Computed values

Pd8Cu2Te [C2/m]
functional: r2SCAN
elastic stiffness constant C44: 56.8 GPa
elastic stiffness constant C55: 25.0 GPa
elastic stiffness constant C66: 52.8 GPa
elastic stiffness constant C15: -24.8 GPa
elastic stiffness constant C25: -4.1 GPa
elastic stiffness constant C35: 18.5 GPa

BaRhGe2 [Cmcm]
functional: r2SCAN
Ba 5d projected DOS at the Fermi level (states/eV per Ba atom): 0.42
Rh 4d projected DOS at the Fermi level (states/eV per Rh atom): 0.51
Ge 4s projected DOS at the Fermi level (states/eV per Ge atom): 0.039
Ge 4p projected DOS at the Fermi level (states/eV per Ge atom): 0.45

monoclinic HgZn₃Se₂Te₂ [Pm, #6]
functional: PBEsol
lowest optical-branch frequency at the BZ center (negative for an imaginary mode): 26.03 cm-1

BaMn(AsO4)2 [C2/m]
functional: r2SCAN+U
formation energy from the elements: -1.97 eV atom⁻¹

orthorhombic Ag₂SnTeS₂ [Imm2, #44], hole transport
functional: r2SCAN+SOC
remark: The undoped crystal's own electrons and holes change the coefficient by 10 μV/K or more up to 10¹⁹ per cm³ at 600 K and up to 10¹⁹ at 900 K, and the second set's often at heavier doping and lower temperature too. Those values, of which some even have their sign reversed, hang on the gap, and on giving electrons and holes the same relaxation time. r2SCAN usually makes a gap too narrow. HSE06 gives these bands a gap of 0.94 eV
S at carrier concentration 1e+18 cm⁻³ and T = 600 K: 147 μV/K
S at carrier concentration 1e+19 cm⁻³ and T = 600 K: 389 μV/K
S at carrier concentration 1e+20 cm⁻³ and T = 600 K: 211 μV/K
S at carrier concentration 1e+21 cm⁻³ and T = 600 K: 74 μV/K

tetragonal NbRuZn₂ [P4/mmm, #123]
functional: LDA
average volume per atom: 14.1 Å^3/atom

tetragonal YAu₄Al₈Si [I4/mmm, #139]
functional: r2SCAN
interband imaginary permittivity ε″ at 0.5 eV: 77
interband imaginary permittivity ε″ at 0.75 eV: 42
interband imaginary permittivity ε″ at 1 eV: 20
interband imaginary permittivity ε″ at 1.25 eV: 14
interband imaginary permittivity ε″ at 1.5 eV: 13
interband imaginary permittivity ε″ at 2 eV: 13

trigonal GaAl₅N₆ [P3m1, #156], under uniaxial strain of -2% in the [0001] direction
functional: r2SCAN
strain energy: 6.045 meV/atom
uniaxial stress σ (positive in tension): -8.923 GPa

tetragonal U₂Pd₂Sn [P4/mbm, #127]
functional: r2SCAN
EFG tensor eigenvalue Vzz for Pd: 10.8 ×10²¹ V/m²
Pd quadrupolar asymmetry parameter ηQ: 0.36
absolute value of the nuclear quadrupole coupling constant of palladium: 172 MHz
frequency of the uppermost Pd NQR line: 50.3 MHz
EFG tensor eigenvalue Vzz for Sn: 5.63 ×10²¹ V/m²
Sn quadrupolar asymmetry parameter ηQ: 0.00

Ag2SeO3 [P21/c]
functional: r2SCAN
heat capacity per unit mass at constant volume and 298 K: 0.367 kJ/(kg K)

amorphous In83Sn17 oxide
functional: r2SCAN+rVV10
remark: a learned potential made the glass
mass density: 6.872 g cm⁻³
Young's modulus: 112.876 GPa
average cation coordination number: 5.710
avg. bond length: 2.145 Å
formation energy: -1.785 eV atom⁻¹

lammerite (Cu3(AsO4)2) [P21/c]
functional: r2SCAN
energy above hull (E_hull): 16 meV/atom
cohesive energy Ec: 4.15 eV atom⁻¹
ρ: 5.30 g cm⁻³
measured: density = 5.18 g/cm³ (lammerite)

monoclinic Ag₃AuC₄N₄S₄ [Pm, #6]
functional: PBEsol
hole conductivity effective mass (directional harmonic mean): 0.698 m_e
largest normal-mode wavenumber at the simulation cell's Brillouin-zone center: 2150 cm-1

ilmenite-type TiSnO₃, excess electron self-trapped as a small polaron
functional: r2SCAN+rVV10
EST: 0.37 eV
depth of the level below the bottom of the conduction band: 1.05 eV
strain energy of the distorted lattice: 0.68 eV
hopping barrier: 0.16 eV

orthorhombic CrSnO₄ [Cmmm, #65]
functional: r2SCAN
saturation magnetization: 0.36 T
P(EF): 100 %

monoclinic K₂EuGeSe₅ [P2₁/c, #14]
functional: r2SCAN+rVV10
saturation magnetization: 0.32 T

orthorhombic Mg₂OSe [Pmmn, #59], Co_Mg, Wyckoff position 2a (0.25, 0.25, 0.17)
functional: r2SCAN with HSE06 band edges
transition level ε(1+/0) measured from the VBM: 0.47 eV
donor ionization energy (1+/0): 3.10 eV
acceptor ionization energy (0/1-): 2.13 eV
transition level ε(0/1-) measured down from the CBM: 1.44 eV

tetragonal Co₃Cd₂ [P4/mmm, #123]
functional: MGGAC
net magnetic moment μ: 1.05 μB per atom

trigonal NaGeBiTe₃ [P3m1, #156]
functional: r2SCAN
hole conductivity effective mass (directional harmonic mean): 0.464 m_e

monoclinic HfSnS₃Se [Cm, #8], under uniaxial strain of -1.6% in the [010] direction
functional: LDA
mean density of states in a window of roughly ±0.2 eV centred on EF: 0.168 states/eV per atom

Ti5O8 [P1]
functional: r2SCAN+U
electron effective mass for density of states calculations: 6.8 m_e
conduction-band effective DOS at 300 K: 4.4e+20 cm^-3
CB1–CB2 separation within the CBM spin channel: 0.02 eV
energy of the opposite-spin conduction band minimum above the CBM: 0.12 eV
hole effective mass mh*: 12 m_e
mh* (DOS): 4.6 m_e

orthorhombic Mg₃Ga₅ [Cmcm, #63]
functional: r2SCAN
mean imaginary part of the interband dielectric function from 800 to 2500 nm: 36

hexagonal SrAg₃Ga₂ [P6/mmm, #191]
functional: r2SCAN
mean density of states in a window of roughly ±0.2 eV centred on EF: 0.463 states/eV per atom

monoclinic KBiP₂Se₆ [P2₁, #4]
functional: r2SCAN and r2SCAN+rVV10
max. polar LO freq.: 524 cm-1